Computed values

## Yb(SeO3)F (P-1)
r2SCAN results
mean electron effective mass: 21.00 electron masses

## BiAsSe3 (P21/m)
r2SCAN+rVV10 shifted to the HSE06 gap results
refractive index at 589 nm (at 5° from a): 4.45
refractive index at 589 nm (along b): 5.82
refractive index at 589 nm (nearly perpendicular to the ab plane): 5.55

## RbSmSe2 (R-3m)
HSE06 results
remark: 4f levels left out
theoretical least direct gap: 3.35 eV

## Mg₂HfZn₉ (R3̄m, No. 166)
r2SCAN results
reflectance (450 nm): 62 %
reflectance (550 nm): 61 %
reflectance (633 nm): 58 %
reflectance (650 nm): 59 %

## Ag2HgGeTe2S2 (C2), Ag vacancy
HSE06 results
transition level above valence band (0/-1): 0.04 eV
transition level below conduction band (0/-1): 0.82 eV

## CsAsS₂ (Cm, No. 8)
RPA@r2SCAN results
remark: doubtful: it includes the strain energy of another functional's geometry
formation energy: -0.6 eV per atom

## Sn6STe5 (P-3m1), at 2 GPa
PBEsol results
theoretical band gap: 0.0 eV

## CsSrGaS₃ (Cmcm, No. 63)
r2SCAN+rVV10 shifted to the HSE06 gap results
refractive index at 589 nm (along a): 2.12
refractive index at 589 nm (along b): 2.06
refractive index at 589 nm (along c): 2.11